RuSi₂(110) surface (Cmce, No. 64) by r2SCAN (remark: on (110), C next to Si, H to Ru and Si) => dissociative adsorption barrier of gas-phase CH₄ (r2SCAN) 1.239 eV, DFT-r2SCAN transition-state energy for bond cleavage in CH₄ 1.24 eV